Simulation summary

Calculations on BaBi₂O₄ (R3̄m) with r2SCAN+rVV10 yield an energy above the hull (EAH) of 96 meV/atom, an atomisation energy per atom of 4.46 eV per atom, a ρ_calc of 7.26 g/cc and a formation energy with SOC of -1.677 eV per atom.

With DFT-r2SCAN, we obtain for ZrRhIrGa (I4̄m2) a 11 component of the elastic stiffness tensor in Voigt notation of 276 GPa, a 12 component of the elastic stiffness tensor in Voigt notation of 185 GPa, a 13 component of the elastic stiffness tensor in Voigt notation of 169 GPa, a 33 component of the elastic stiffness tensor in Voigt notation of 309 GPa, a 44 component of the elastic stiffness tensor in Voigt notation of 91.8 GPa and a 66 component of the elastic stiffness tensor in Voigt notation of 142 GPa.

Calculations on La₂FeAlO₆ (R3̄) with DFT-HSE06 yield a calculated energy gap of 3.7 eV.

With DFT-PBEsol, we obtain for F substituting for C (next to 6 Zr) in Zr5TiC6 (P-1) (1 in 18) (remark: doubtful: it relaxed to a cell whose proportions differ from the given one's by over 8%) an average DOS within approximately ±0.4 eV of the Fermi level of 0.195 states/eV per atom.

Calculations on CoSnTa₂O₈ (P4̄2₁m) with r2SCAN+U yield a ρ_calc of 7.95 g/cc and an energy above the lowest-energy combination of other phases of 20 meV/atom.

Calculations on the (112̄0) face of alpha-ferric oxide (R3̄c) (9.4 Å film) with DFT-HSE06 yield a calculated energy gap of 0.4 eV. Experiment gives bulk Fe2O3 (hematite, R-3c) a band gap of 2.2 eV (direct).

Calculations on Sc3Ge (Pnma) with derived from the RPA on the volume (on r2SCAN's orbitals) yield a ρ_RPA of 3.93 g/cc.

With DFT-r2SCAN, we obtain for the (001) face of tetragonal double perovskite Sr₂CdWO₆ (terminated by half a plane of Sr, with O beneath) a calculated band gap at the surface of 3.09 eV.